formula & space group & case & functional & calculated band-gap energy [eV] \\
\hline
Cs$_3$OI & Pm$\bar{3}$m & - & LDA & 0.26 \\
L12 Ni$_3$Ge & - & uniaxially strained by +1.6% along [111], zero transverse strain & r2SCAN+rVV10 & 0.00 \\
Ag2HfTeO6 & Fm-3m & - & QSGW & 4.23 \\
TiTaIrNi5 & Pmm2 & -1.5% biaxial strain in the (010) plane & HSE06 & 0.00 \\
Sr$_3$CdRhO$_6$ & R$\bar{3}$c & - & r2SCAN & 0.06 \\
Pb4MgS3Se2 & I4mm & - & LDA & 0.33 \\
LaAuCuGa & R3m & - & HSE12s+SOC & 0.00 \\
rubidium auride & Fm$\bar{3}$m & - & HSE06 & 2.65 \\